When the pentatantalum trisilicide/aluminum nitride (000$\bar{1}$) interface is calculated with r2SCAN with HSE06 band edges (remark: this method failed its lab check), the Schottky barrier Φ$_n$ is 2.15 eV and the Schottky barrier Φ$_p$ is 3.45 eV.
When the niobium/α-Ga$_2$O$_3$ (0001) interface is calculated with r2SCAN with HSE06 band edges (remark: this method failed its lab check), the Schottky barrier Φ$_n$ is 0.63 eV and the Schottky barrier Φ$_p$ is 3.99 eV.